Computed values

Within rev-vdW-DF2, trigonal S2Se4TaTe2V3 (P3m1) (remark: another spin order may be lower) is found to have a total spin moment per formula unit of 2.30 μB.

Ti4Ni3Al5 (Amm2) was studied in DFT-PBE, where its total spin moment per formula unit equals 3.25 μB.

MgB2CrO6 (R-3) was studied in PBE+U, where its total spin moment per formula unit equals 2.0 μB.

tetragonal thallium(I) oxide (P4_2/nmc) was studied in r2SCAN+rVV10, where its total spin moment per formula unit equals 0.00 μB.

trigonal BiBr6RbTl (P312) was studied in r2SCAN+rVV10, where its total spin moment per formula unit equals 0.00 μB.

rhombohedral C3OTi4 (R-3m) was studied in DFT-r2SCAN, where its total spin moment per formula unit equals 0.00 μB.

tetragonal Fe2Ni2Pd (P4/mbm) was studied in DFT-r2SCAN (remark: another spin order may be lower), where its total spin moment per formula unit equals 7.97 μB.

monoclinic IrMoO6 (P2_1/c) was studied in DFT-r2SCAN, where its total spin moment per formula unit equals 0.00 μB.

tetragonal B4CoFeMo4 (P4/m) was studied in r2SCAN+rVV10 (remark: another spin order may be lower), where its total spin moment per formula unit equals 3.45 μB.

rhombohedral potassium hexafluoroaurate (R-3) was studied in DFT-r2SCAN, where its total spin moment per formula unit equals 0.00 μB.

Within DFT-r2SCAN, tetragonal Co4Fe (I4/m) is found to have a total spin moment per formula unit of 10.52 μB.

1T-Li2MnO2 was studied in PBEsol+U (remark: other calculations of this phase find no net moment), where its total spin moment per formula unit equals 5.0 μB.

Within DFT-r2SCAN, cubic HfIrOsSc (F-43m) is found to have a total spin moment per formula unit of 0.00 μB.

tetragonal Ni9VZr2 (P4/mmm) was studied in DFT-r2SCAN, where its total spin moment per formula unit equals 1.30 μB.

Within DFT-r2SCAN, monoclinic Bi2K3O12P3 (C2/c) is found to have a total spin moment per formula unit of 0.00 μB.

orthorhombic Ga4MnO8Sr (Imm2) was studied in PBE+U (remark: another spin order may be lower), where its total spin moment per formula unit equals 5.00 μB.